Task: estimate the PBEsol result for Ti₃SiO [Pm-3m].
Answer: unit-cell volume (Z = 1) 65.10 Å³